DFT results

* Mn3Ba4O10 (#64), temperature: 300: Boltzmann equation in r2SCAN+U (remark: without scattering by spins) isotropically averaged lattice contribution to the thermal conductivity at 300 K (DFT+U, r2SCAN functional) 3.15 W/(m K), lattice thermal conductivity along the least conductive direction at 300 K (BTE, r2SCAN+U) 2.36 W/(m K), κ_lat anisotropy ratio (max/min) at 300 K from BTE calculations using r2SCAN with a Hubbard U correction 1.75